Calculated properties

crystal, space group, method, result
Lu4SeS3, Pm-3m, r2SCAN, unit cell volume 159.8 Å³; number of atoms in the cell 8
InSc₂N₃, C2/c, PBEsol, conventional cell volume 278.5 Å³; number of formula units Z 4